DFT results

compound; symmetry; theory; result
vanadium dioxide(A); P4/ncc, tetragonal; r2SCAN+U; volume of the unit cell (48 atoms) 546.7 Å³
InCuBr4; P3m1, trigonal; PBE+D3(BJ); "cell volume V 155.3 Å³; number of atoms in the cell 6; volume per atom 25.89 Å³"